According to r2SCAN+rVV10, RbCaNpCl6 [No. 163] has an energy above hull of 65 meV/atom, a cohesive energy of 4.29 eV/atom, a density of 3.19 g/cm³ and a formation energy with spin-orbit coupling of -2.503 eV/atom. At the r2SCAN+U level, RaEuFe2O5 [No. 139] (remark: Two compounds that might be among its lowest competing phases, RaEuFe4O7 (structure by analogy, space group C2, with 13 atoms in its primitive cell) and Ra3Eu4O9 (structure by analogy, space group R3, with 16 atoms in its primitive cell), went uncalculated, so the energy above the hull may be too low) shows an energy above hull of 0.0 meV/atom.